First-principles data

r2SCAN meta-GGA predicts that Ti4AlGe6Si in I-4m2, no. 119 has an unscreened plasma energy of the conduction electrons of 2.29 eV, a lowest unscreened intraband plasma energy over electric-field directions of 1.35 eV, an energy of the lowest plasmon mode of 18.27 eV, a total solar absorptance of an opaque surface of 45 %, a visible light transmission (VLT) through a 10 nm film of 17 % and an energy width ΔE of the hyperbolic window of 0.00 eV.
r2SCAN meta-GGA predicts that SmCo9Si4 in I4/mcm, no. 140 has an unscreened plasma energy of the conduction electrons of 2.39 eV, a lowest unscreened intraband plasma energy over electric-field directions of 2.28 eV, an energy of the lowest plasmon mode of 18.33 eV, a plasmonic quality factor −ε_1/ε_2 at 633 nm of 0.17, a total solar absorptance of an opaque surface of 41 % and a visible light transmission (VLT) through a 10 nm film of 26 %.
r2SCAN meta-GGA predicts that BaNiRhSn2 in I-4m2, no. 119 has an unscreened plasma energy of the conduction electrons of 4.28 eV, a lowest unscreened intraband plasma energy over electric-field directions of 3.69 eV, an energy of the lowest plasmon mode of 11.51 eV, a total solar absorptance of an opaque surface of 47 %, a visible light transmission (VLT) through a 10 nm film of 37 % and an energy width ΔE of the hyperbolic window of 0.00 eV.
r2SCAN meta-GGA gives YZr2Ru in Immm an unscreened plasma energy of the conduction electrons of 4.03 eV, a lowest unscreened intraband plasma energy over electric-field directions of 3.94 eV, an energy of the lowest plasmon mode of 15.27 eV, a total solar absorptance of an opaque surface of 42 %, a visible light transmission (VLT) through a 10 nm film of 20 % and an energy width ΔE of the hyperbolic window of 0.00 eV.
r2SCAN meta-GGA predicts that ErZrSb in I4/mmm, no. 139 has an unscreened plasma energy of the conduction electrons of 3.42 eV, a lowest unscreened intraband plasma energy over electric-field directions of 2.72 eV, an energy of the lowest plasmon mode of 16.31 eV, a total solar absorptance of an opaque surface of 50 %, a visible light transmission (VLT) through a 10 nm film of 33 % and an energy width ΔE of the hyperbolic window of 0.00 eV.
r2SCAN meta-GGA gives RhPd2Zn5 in I4/mmm, no. 139 an unscreened plasma energy of the conduction electrons of 5.56 eV, an energy of the lowest plasmon mode of 13.69 eV, a plasmonic quality factor −ε_1/ε_2 at 633 nm of 0.64, a total solar absorptance of an opaque surface of 36 %, a visible light transmission (VLT) through a 10 nm film of 35 % and an energy width ΔE of the hyperbolic window of 0.00 eV.
r2SCAN meta-GGA predicts that Heusler TiMnCo2 has an unscreened plasma energy of the conduction electrons of 3.76 eV, an energy of the lowest plasmon mode of 9.37 eV, a total solar absorptance of an opaque surface of 46 %, a visible light transmission (VLT) through a 10 nm film of 15 % and a mean imaginary dielectric constant ε₂ due to interband transitions at wavelengths of 800 to 2500 nm of 17.
r2SCAN meta-GGA gives MgZr2In5 in Pbam an unscreened plasma energy of the conduction electrons of 4.46 eV, a lowest unscreened intraband plasma energy over electric-field directions of 4.16 eV, an energy of the lowest plasmon mode of 13.04 eV, a total solar absorptance of an opaque surface of 42 %, a visible light transmission (VLT) through a 10 nm film of 17 % and an energy width ΔE of the hyperbolic window of 0.00 eV.
r2SCAN meta-GGA predicts that SrLa2 in P-3m1, no. 164 has an unscreened plasma energy of the conduction electrons of 1.77 eV, a lowest unscreened intraband plasma energy over electric-field directions of 1.67 eV, an energy of the lowest plasmon mode of 6.02 eV, a plasmonic quality factor −ε_1/ε_2 at 633 nm of 0.50, a total solar absorptance of an opaque surface of 38 % and a visible light transmission (VLT) through a 10 nm film of 29 %.
r2SCAN meta-GGA predicts that ZrNbHgC in P-3m1, no. 164 has an unscreened plasma energy of the conduction electrons of 3.79 eV, a lowest unscreened intraband plasma energy over electric-field directions of 2.26 eV, an energy of the lowest plasmon mode of 15.71 eV, a total solar absorptance of an opaque surface of 46 %, a visible light transmission (VLT) through a 10 nm film of 26 % and an energy width ΔE of the hyperbolic window of 0.00 eV.
r2SCAN meta-GGA gives Sc2MgRh2 in P4/mbm, no. 127 an unscreened plasma energy of the conduction electrons of 3.85 eV, a lowest unscreened intraband plasma energy over electric-field directions of 3.70 eV, an energy of the lowest plasmon mode of 11.64 eV, a plasmonic quality factor −ε_1/ε_2 at 633 nm of 0.00, a total solar absorptance of an opaque surface of 40 % and a visible light transmission (VLT) through a 10 nm film of 28 %.
r2SCAN meta-GGA gives TbHg in Pm-3m, no. 221 an unscreened plasma energy of the conduction electrons of 4.61 eV, an energy of the lowest plasmon mode of 7.31 eV, a total solar absorptance of an opaque surface of 46 %, a visible light transmission (VLT) through a 10 nm film of 27 % and a mean imaginary dielectric constant ε₂ due to interband transitions at wavelengths of 800 to 2500 nm of 18.